{"formula": "ZnCdSe (Zn content 31.25%)–Cd₀.₄₃₇₅Mg₀.₅₆₂₅S₀.₄₃₇₅Se₀.₅₆₂₅ heterointerface, (001) orientation, at the in-plane lattice constant of InP", "xc": "HSE06 with spin–orbit coupling", "CBO (second layer relative to the first layer) [eV]": 0.484, "VBO (first layer relative to the second layer) [eV]": 0.694, "theoretical bandgap of the first layer [eV]": 1.56, "theoretical bandgap of the second layer [eV]": 2.73}
{"formula": "β-(Al₀.₃₇₅Ga₀.₆₂₅)₂O₃–β-Al₁.₅In₀.₂₅Ga₀.₂₅O₃ heterointerface, (001) orientation, at the in-plane lattice constant of β-Al₁.₂₅Ga₀.₇₅O₃", "xc": "a dielectric-dependent hybrid with spin–orbit coupling", "CBO (second layer relative to the first layer) [eV]": 0.202, "theoretical bandgap of the first layer [eV]": 6.058, "theoretical bandgap of the second layer [eV]": 6.400}
{"formula": "Si0.3125Ge0.6875/Si0.15625Ge0.84375 on Ge(001)", "xc": "HSE06 with spin–orbit coupling", "CBO (second layer relative to the first layer) [eV]": 0.180, "VBO (first layer relative to the second layer) [eV]": -0.089, "theoretical bandgap of the first layer [eV]": 0.753, "theoretical bandgap of the second layer [eV]": 0.844}
{"formula": "PbSnO₃–Ba₀.₅Pb₀.₅Hf₀.₇₅Ti₀.₂₅O₃ heterointerface, (001) orientation, at the in-plane lattice constant of Ba₀.₅Pb₀.₅Hf₀.₇₅Ti₀.₂₅O₃", "xc": "a dielectric-dependent hybrid with spin–orbit coupling", "remark": "this method failed a lab check: barrier for electrons", "CBO (second layer relative to the first layer) [eV]": 0.652}
{"formula": "GaAs0.1875P0.3125Sb0.5/GaAs0.25P0.75 on GaAs(110)", "xc": "HSE06 with spin–orbit coupling", "CBO (second layer relative to the first layer) [eV]": 0.074, "VBO (first layer relative to the second layer) [eV]": 0.718, "theoretical bandgap of the first layer [eV]": 0.913, "theoretical bandgap of the second layer [eV]": 1.704}
{"formula": "SiGe (Ge content 18.75%)–SiSn (Sn content 3.125%) heterointerface, (001) orientation, at the in-plane lattice constant of Si₀.₅Ge₀.₅", "xc": "HSE06 with spin–orbit coupling", "CBO (second layer relative to the first layer) [eV]": -0.073, "VBO (first layer relative to the second layer) [eV]": 0.048, "theoretical bandgap of the first layer [eV]": 0.849, "theoretical bandgap of the second layer [eV]": 0.824}
{"formula": "Al0.375Ga0.625As0.625Sb0.375/In0.25Ga0.75As0.6875Sb0.3125 on InP(001)", "xc": "HSE06 with spin–orbit coupling", "CBO (second layer relative to the first layer) [eV]": -0.502, "VBO (first layer relative to the second layer) [eV]": -0.169, "theoretical bandgap of the first layer [eV]": 1.221, "theoretical bandgap of the second layer [eV]": 0.550}
{"formula": "LaSc0.25Y0.75O3/BiSc0.25In0.75O3 on BiSc0.25In0.75O3(001)", "xc": "a dielectric-dependent hybrid with spin–orbit coupling", "remark": "this method failed a lab check: barrier for electrons", "CBO (second layer relative to the first layer) [eV]": -2.40}
{"formula": "Ge–AlAsSb (Sb content 6.25%) heterointerface, (110) orientation, at the in-plane lattice constant of Ge", "xc": "HSE06 with spin–orbit coupling", "remark": "this method failed a lab check: barrier for electrons", "CBO (second layer relative to the first layer) [eV]": -0.033}
{"formula": "InAlAs (In content 25%)–InAlP (In content 81.25%) heterointerface, (110) orientation, at the in-plane lattice constant of InP", "xc": "HSE06 with spin–orbit coupling", "CBO (second layer relative to the first layer) [eV]": -0.306, "VBO (first layer relative to the second layer) [eV]": 0.207, "theoretical bandgap of the first layer [eV]": 1.71, "theoretical bandgap of the second layer [eV]": 1.61}
{"formula": "Al0.3125Ga0.6875N/AlN on AlN(10−10)", "xc": "HSE06 with spin–orbit coupling", "CBO (second layer relative to the first layer) [eV]": 0.919, "theoretical bandgap of the first layer [eV]": 4.09, "theoretical bandgap of the second layer [eV]": 5.64}
{"formula": "InGaAs (In content 93.75%)–Al₀.₅Ga₀.₅As₀.₃₇₅Sb₀.₆₂₅ heterointerface, (001) orientation, at the in-plane lattice constant of InP", "xc": "HSE06 with spin–orbit coupling", "CBO (second layer relative to the first layer) [eV]": 1.20, "VBO (first layer relative to the second layer) [eV]": -0.206, "theoretical bandgap of the first layer [eV]": 0.346, "theoretical bandgap of the second layer [eV]": 1.34}
{"formula": "Si–SiGe (Ge content 56.25%) heterointerface, (001) orientation, at the in-plane lattice constant of Si₀.₇₅Ge₀.₂₅", "xc": "HSE06 with spin–orbit coupling", "CBO (second layer relative to the first layer) [eV]": 0.354, "VBO (first layer relative to the second layer) [eV]": -0.461, "theoretical bandgap of the first layer [eV]": 0.961, "theoretical bandgap of the second layer [eV]": 0.854}
{"formula": "Si/Si0.875Ge0.125 on Si0.65625Ge0.34375(001)", "xc": "HSE06 with spin–orbit coupling", "CBO (second layer relative to the first layer) [eV]": 0.097, "VBO (first layer relative to the second layer) [eV]": -0.060, "theoretical bandgap of the first layer [eV]": 0.896, "theoretical bandgap of the second layer [eV]": 0.934}
{"formula": "In0.1875Ga0.8125Sb/In0.25Al0.75As0.5Sb0.5 on InAs0.875Sb0.125(001)", "xc": "HSE06 with spin–orbit coupling", "CBO (second layer relative to the first layer) [eV]": 0.344, "VBO (first layer relative to the second layer) [eV]": 0.580, "theoretical bandgap of the first layer [eV]": 0.404, "theoretical bandgap of the second layer [eV]": 1.33}
{"formula": "In0.375Al0.625As0.75Sb0.25/In0.625Al0.375As on In0.625Al0.375As(110)", "xc": "HSE06 with spin–orbit coupling", "CBO (second layer relative to the first layer) [eV]": -0.393, "VBO (first layer relative to the second layer) [eV]": 0.211, "theoretical bandgap of the first layer [eV]": 1.313, "theoretical bandgap of the second layer [eV]": 1.131}
{"formula": "Zn₀.₃₇₅Mg₀.₆₂₅Se₀.₆₂₅Te₀.₃₇₅–ZnCdSe (Zn content 37.5%) heterointerface, (001) orientation, at the in-plane lattice constant of InP", "xc": "HSE06 with spin–orbit coupling", "CBO (second layer relative to the first layer) [eV]": -0.941, "VBO (first layer relative to the second layer) [eV]": 0.130, "theoretical bandgap of the first layer [eV]": 2.430, "theoretical bandgap of the second layer [eV]": 1.618}
{"formula": "AlP0.75Sb0.25/AlP on AlAs0.0625P0.9375(001)", "xc": "HSE06 with spin–orbit coupling", "CBO (second layer relative to the first layer) [eV]": 0.0222, "VBO (first layer relative to the second layer) [eV]": 1.01, "theoretical bandgap of the first layer [eV]": 1.20, "theoretical bandgap of the second layer [eV]": 2.23}
{"formula": "SiGe (Ge content 75%)–Ge heterointerface, (001) orientation, at the in-plane lattice constant of Si₀.₃₄₃₇₅Ge₀.₆₅₆₂₅", "xc": "HSE06 with spin–orbit coupling", "CBO (second layer relative to the first layer) [eV]": 0.030, "VBO (first layer relative to the second layer) [eV]": -0.255, "theoretical bandgap of the first layer [eV]": 0.922, "theoretical bandgap of the second layer [eV]": 0.697}
{"formula": "In₀.₁₂₅Al₀.₆₂₅Ga₀.₂₅N–GaN heterointerface, (101̄0) orientation, at the in-plane lattice constant of GaN", "xc": "HSE06 with spin–orbit coupling", "CBO (second layer relative to the first layer) [eV]": -0.277, "theoretical bandgap of the first layer [eV]": 3.741, "theoretical bandgap of the second layer [eV]": 3.222}
{"formula": "In0.25Al0.125Ga0.625N/In0.3125Al0.6875N on Mg0.1875Zn0.8125O(10−10)", "xc": "HSE06 with spin–orbit coupling", "CBO (second layer relative to the first layer) [eV]": 0.299, "theoretical bandgap of the first layer [eV]": 2.537, "theoretical bandgap of the second layer [eV]": 2.994}
{"formula": "Sr₀.₅Pb₀.₅Zr₀.₇₅Sn₀.₂₅O₃–KNbO₃ heterointerface, (001) orientation, at the in-plane lattice constant of KNbO₃", "xc": "a dielectric-dependent hybrid with spin–orbit coupling", "remark": "this method failed a lab check: barrier for electrons", "CBO (second layer relative to the first layer) [eV]": -1.890}
{"formula": "GaAs/In0.0625Al0.0625Ga0.875As on GaAs(001)", "xc": "HSE06 with spin–orbit coupling", "CBO (second layer relative to the first layer) [eV]": -0.0453, "VBO (first layer relative to the second layer) [eV]": 0.00483, "theoretical bandgap of the first layer [eV]": 1.30, "theoretical bandgap of the second layer [eV]": 1.26}
{"formula": "In₀.₄₃₇₅Ga₀.₅₆₂₅As₀.₃₁₂₅P₀.₆₈₇₅–InP heterointerface, (001) orientation, at the in-plane lattice constant of InP", "xc": "HSE06 with spin–orbit coupling", "CBO (second layer relative to the first layer) [eV]": -0.049, "VBO (first layer relative to the second layer) [eV]": 0.326, "theoretical bandgap of the first layer [eV]": 1.107, "theoretical bandgap of the second layer [eV]": 1.384}
{"formula": "Ba0.5Pb0.5TiO3/KSbO3 on SrTiO3(001)", "xc": "a dielectric-dependent hybrid with spin–orbit coupling", "remark": "this method failed a lab check: barrier for electrons", "CBO (second layer relative to the first layer) [eV]": -2.552}
{"formula": "AlAsP (P content 50%)–AlAsP (P content 62.5%) heterointerface, (110) orientation, at the in-plane lattice constant of AlAs", "xc": "HSE06 with spin–orbit coupling", "CBO (second layer relative to the first layer) [eV]": -0.042, "VBO (first layer relative to the second layer) [eV]": 0.029, "theoretical bandgap of the first layer [eV]": 1.984, "theoretical bandgap of the second layer [eV]": 1.970}
{"formula": "ZnSe–In₀.₃₇₅Al₀.₄₃₇₅Ga₀.₁₈₇₅P heterointerface, (110) orientation, at the in-plane lattice constant of Ge", "xc": "HSE06 with spin–orbit coupling", "remark": "this method failed a lab check: barrier for electrons", "CBO (second layer relative to the first layer) [eV]": 0.120}
{"formula": "InAsSb (Sb content 56.25%)–InAlSb (In content 37.5%) heterointerface, (001) orientation, at the in-plane lattice constant of InAs₀.₂₅Sb₀.₇₅", "xc": "HSE06 with spin–orbit coupling", "remark": "a layer has next to no gap", "CBO (second layer relative to the first layer) [eV]": 1.055, "VBO (first layer relative to the second layer) [eV]": 0.054, "theoretical bandgap of the first layer [eV]": -0.090, "theoretical bandgap of the second layer [eV]": 1.019}